When Hf4NiCuAs2 (Pm) is calculated with r2SCAN meta-GGA, the net magnetic moment per f.u. is 0.27 μB. When Nb2Ta3O11BrF (P1, triclinic) is calculated with r2SCAN+D4, the total moment μ_tot is 0.00 μB per formula unit. We ran DFT-LDA on Ni5Fe3 (P2/m, monoclinic) (remark: another spin order may be lower) and found that its total magnetic moment per formula unit is 9.98 μB. We ran HSE06 hybrid DFT on CrPb2 (P6222) (remark: not the ground state) and found that its magnetic moment is 4.53 μB/formula unit. When SnFeLa3O8 (Cmcm, orthorhombic) is calculated with r2SCAN meta-GGA (remark: another spin order may be lower), the total spin moment is 5.00 μB/formula unit. When ReW3S7Te (P3m1) is calculated with r2SCAN meta-GGA (remark: another spin order may be lower), the magnetic moment per formula unit is 0.57 μB. We ran r2SCAN meta-GGA on Cr3CP (Cmcm, orthorhombic) and found that its magnetic moment is 0.00 μB/formula unit. We ran rev-vdW-DF2 on TaFeTe3 (P21/m, monoclinic) (remark: other calculations of this phase find no net moment) and found that its magnetic moment is 1.92 μB per formula unit. When NiMgGe3As4 (P3m1, trigonal) is calculated with r2SCAN+rVV10, the magnetic moment is 0.00 μB per formula unit. When NaTiAlTaO6 (R3) is calculated with HSE06 hybrid DFT (remark: another spin order may be lower), the total moment μ_tot is 1.0 μB per formula unit. We ran r2SCAN meta-GGA on AuAg2Mn (Pmm2, orthorhombic) and found that its magnetic moment per formula unit is 0.00 μB. We ran r2SCAN+D3(BJ) on NbVMo2Se6Te2 (Imm2) (remark: another spin order may be lower) and found that its magnetic moment is 1.91 μB per formula unit. When Cr4Zr3Se12 (P3) is calculated with r2SCAN+rVV10 (remark: the magnetic order is undecided), the magnetic moment per formula unit is 9.00 μB. When PtCrCs4F12 (R-3m, rhombohedral) is calculated with HSE06 hybrid DFT (remark: another spin order may be lower), the net magnetic moment is 2.00 μB/formula unit. When Nb5Ti5Ge6 (P-6, hexagonal) is calculated with GGA-PBEsol, the total moment μ_tot is 0.00 μB per formula unit. We ran vdW-DF2 on 2H-VTe2 (P63/mmc) (remark: other calculations of this phase find no net moment) and found that its magnetic moment per formula unit is 1.01 μB.